Calculated properties

formula  theory  remark  P [GPa]
amorphous C80B15Si5 at 2.995 g/cm³  r2SCAN+rVV10  a learned potential made the glass  5.5
glassy Si0.186C0.558N0.256:H (14 at.% H, density 2.307 g/cm³)  r2SCAN+rVV10  a learned potential made the glass  2.1
amorphous Si90N10 at 2.528 g/cm³  r2SCAN+rVV10  a learned potential made the glass  3.5
amorphous Si95C5 at 2.349 g/cm³  r2SCAN+rVV10  a learned potential made the glass  0.4
glassy Si0.45C0.55:H (20 at.% H, density 2.317 g/cm³)  r2SCAN+rVV10  a learned potential made the glass  -5.6
glassy SiC4.556 (density 2.303 g/cm³)  r2SCAN+rVV10  a learned potential made the glass  -2.2
glassy SiC1.515N0.515 (density 2.460 g/cm³)  r2SCAN+rVV10  a learned potential made the glass  -3.6